Computed values

[DFT (r2SCAN)] InAl₂P₃ (Cmc2₁, No. 36): unit cell volume = 530.4 Å³, number of formula units Z = 4
[DFT-PBEsol] NaCaLuF₆ (P3, No. 143): unit cell volume = 106.5 Å³, number of formula units Z = 1, volume per atom = 11.83 Å³
[DFT (r2SCAN)] Pt₁₆BiAs (C2/m, No. 12): unit-cell volume (Z = 2) = 570.2 Å³
[DFT-PBE] KLaCrO4 (I4mm): unit cell volume = 185.9 Å³, number of atoms in the cell = 14
[DFT (r2SCAN)] Rb₃ZnP₂H (Cm, No. 8): unit-cell volume = 464.1 Å³, number of atoms in the cell = 14
[MACE-MPA-0 (machine-learned potential)] MgSiAs₂ (Pna2₁, No. 33): cell volume (Z = 4) = 388.2 Å³, volume per atom = 24.27 Å³
[DFT (r2SCAN)] PtInSi2 (P21/m): cell volume V = 1522 Å³, number of formula units Z = 20, volume per atom = 19.02 Å³
[MACE-MPA-0 (machine-learned potential)] NiZrO₃ (R-3, No. 148): volume of the unit cell (hexagonal axes, Z = 6) = 354.7 Å³
[DFT (r2SCAN)] MgCoAl₄ (Cmcm, No. 63): cell volume = 384.7 Å³, number of atoms in the cell = 24, volume per atom = 16.03 Å³
[PBE+U] Mn₂SbO₆ (P4₂/mnm, No. 136): unit cell volume = 197.3 Å³, number of formula units Z = 2
[hybrid DFT (HSE06)] MgZn₂In₂Se₆ (P1, No. 1): volume of the conventional unit cell = 294.8 Å³, number of formula units Z = 1, volume per atom = 26.80 Å³
[DFT (r2SCAN)] Ba₄InNbO₈ (Cmmm, No. 65): unit cell volume (28 atoms) = 463.7 Å³
[DFT-PBEsol] ilmenite LiNbO₃: unit cell volume (hexagonal axes) = 330.6 Å³, number of formula units Z = 6
[BEEF-vdW] TaTiMoPd (P4mm): volume of the conventional unit cell = 66.05 Å³, number of atoms in the cell = 4
[PET-OMat-S (machine-learned potential)] MgZnHfTiN₄ (P2/m, No. 10): cell volume (8 atoms) = 85.50 Å³, volume per atom = 10.69 Å³
[r²SCAN+rVV10] ZnBeGe₂N₄ (I-4, No. 82): unit cell volume = 162.7 Å³, number of formula units Z = 2
[DFT-PBEsol] Y2O3 (R-3c): unit cell volume (hexagonal axes, Z = 6) = 428.2 Å³
[rSCAN] Pd₃Ni₃GeSi₂ (P-6, No. 174): unit cell volume (9 atoms) = 114.8 Å³, volume per atom = 12.76 Å³
[DFT (r2SCAN)] wurtzite AlAs (P6₃mc, No. 186): unit cell volume = 91.50 Å³, number of atoms in the cell = 4
[DFT-PBEsol] BaSrTi₂O₆ (Amm2, No. 38): unit-cell volume = 246.0 Å³, number of atoms in the cell = 20, volume per atom = 12.30 Å³
[r²SCAN+rVV10] KOH·2H₂O (Imma, No. 74): unit cell volume (Z = 4) = 312.5 Å³, volume per atom = 8.680 Å³
[DFT-PBEsol] HfTa₂WSi₂ (Fmm2, No. 42): unit-cell volume (24 atoms) = 381.8 Å³
[DFT (r2SCAN)] BaZn2Ge2O7 (Cmcm): conventional cell volume (Z = 4) = 726.2 Å³
[hybrid DFT (HSE06)] CaMgTe₂ (R-3m, No. 166): unit cell volume (hexagonal axes) = 349.6 Å³, number of atoms in the cell = 12